Calculated properties

| Formula | Space group | System | Theory | Result |
|---|---|---|---|---|
| ordered Sn0.5Ge0.5O2 | #65 | V_O, Wyckoff position 4i (0, 0.32, 0), at the chemical potential limit that most favours the defect | r2SCAN with HSE06 band edges | formation energy with Fermi level in mid gap -0.53 eV |
| V2MnB2 | Immm | - | r²SCAN | resistivity times mean free path along worst axis 15.4 ×10⁻¹⁶ Ω m² |
| Mg3 Nb1 Pt12 | #123 | - | r²SCAN | colour CIELAB (L*) 85; colour CIELAB (a*) -1; colour CIELAB (b*) 4; colour CIELAB (C*) 4 |
| Mn4SiO4(TeO3)Cl2 | P21/m | - | r2SCAN+U+rVV10 and HSE06 | electronic permittivity 3.58; ionic permittivity 8.34; refractive index 1.89; birefringence 0.092; reflectance below the gap 0.095; electronic polarisability 24.3 Å³ per formula unit |
| CdTe1−xSx (x = 0.514) | #216 | random-alloy phase | HSE | calculated band gap with spin-orbit coupling 1.39 eV; calculated gap bowing 1.23 eV; bowing with spin-orbit coupling 1.39 eV |
| Cr1 O6 P2 | #15 | - | r2SCAN+U and HSE06 | highest polar longitudinal frequency 1340 cm-1 |
| LaIr2 on GaAs(001) | - | - | r²SCAN | interface energy 0.16 J/m² |
| Au2 Sc5 Si2 | #64 | - | r²SCAN | volume 20 Å³ per atom |